rhombohedral Ca3La2(11-20) (R-3m), 7.5 Å thick film by BEEF-vdW (remark: doubtful: it includes the strain energy of another functional's geometry) => surface energy 0.70 J m-2
InWO4 (Cmmm), (010) surface, ending in O over InWO2 by r²SCAN+U => surface energy 0.90 J m-2
ScAuAg (I4mm), (110) surface, 7.4 Å film by r²SCAN => surface energy 1.22 J m-2
orthorhombic NbWMo(010) (Fmm2) by r²SCAN => surface energy 2.95 J m-2
monoclinic TiW4(510) (C2/m) by r²SCAN => surface energy 3.19 J m-2
monoclinic K2Mn2Si3O9(010) (Pc) by r²SCAN => surface energy 0.90 J m-2
monoclinic In7BSe20(10-1) (Cm) by r²SCAN+rVV10 => surface energy 0.15 J m-2
monoclinic LiInW2O8(010) (C2/c), terminated by 4 O, with In beneath by r²SCAN => surface energy 0.58 J m-2
tetragonal Mg3Pd13Si2(001) (P4/mmm) by PBEsol => surface energy 1.53 J m-2
Sc4SiBiTe2 (R-3m), (01-18) surface by r²SCAN => surface energy 0.56 J m-2
tetragonal AgCuAl2Te4(101) (I-4) by r²SCAN+rVV10 => surface energy 0.49 J m-2
orthorhombic Y3Ag2Al3(010) (Cmcm), terminated by 2 Y, with 2 Al beneath by r²SCAN => surface energy 1.05 J m-2
monoclinic Sc4Zr2Cu8Be12Zn3(112) (C2/m) by r²SCAN => surface energy 2.00 J m-2
trigonal Th2PO2(10-14) (P-3m1) by PBEsol => surface energy 0.94 J m-2
GaAlTe3 (Cc), (021) surface by r²SCAN => surface energy 0.37 J m-2
hcp Y(0001), Y-terminated, with Y beneath by r²SCAN => surface energy 0.98 J m-2
triclinic La3Mg4Sb5O21(1-10) (P1) by r²SCAN (remark: may be polar) => surface energy 1.29 J m-2
hexagonal Ti3Al(10-10) (P6_3/mmc), TiAl-terminated, with 2 Ti beneath by r²SCAN => surface energy 2.17 J m-2
TaWSi4 (P4/mmm), (103) surface by r²SCAN => surface energy 2.34 J m-2
orthorhombic ZrP2S7(111) (Fddd), terminated by 2 S, with S, P and 2 S beneath by r²SCAN+rVV10 => surface energy 0.25 J m-2
orthorhombic ScCoH3(100) (Cmcm), 5.2 Å thick film by HSE06 (remark: doubtful: it includes the strain energy of another functional's geometry) => surface energy 1.20 J m-2
Ac2MgHfTe6 (P21/c), (101) surface by r²SCAN+rVV10 => surface energy 0.64 J m-2
monoclinic Ag5BiTe6(010) (C2/m), 18.6 Å thick film by r²SCAN => surface energy 0.41 J m-2
cubic HfMn3Rh4(110) (Im-3m) by r²SCAN => surface energy 2.11 J m-2
trigonal La3Te2S(11-20) (P-3m1), 8.6 Å thick film by PBEsol => surface energy 0.87 J m-2
orthorhombic MgHgSe2(100) (Pna2_1), 11.1 Å thick film by HSE06 => surface energy 0.27 J m-2
hexagonal Zr5Sn3N(10-10) (P6_3/mcm) by r²SCAN => surface energy 1.47 J m-2
tetragonal Hg2Cd2ZnSe5(100) (I-4m2), Hg2Cd2ZnSe5-terminated, with Hg2Cd2ZnSe5 beneath by r²SCAN+rVV10 => surface energy 0.40 J m-2
orthorhombic GeSe2(111) (Fdd2) by r²SCAN (remark: perhaps lowered by a distortion) => surface energy 0.19 J m-2
La9Pt26B10 (I4/mmm), (001) surface by r²SCAN => surface energy 1.27 J m-2
orthorhombic Eu2CdAs2(100) (Cmc2_1), Eu2CdAs2-terminated, with Eu2CdAs2 beneath by r²SCAN+rVV10 => surface energy 1.14 J m-2
orthorhombic ScTaB4(102) (Immm) by r²SCAN => surface energy 3.12 J m-2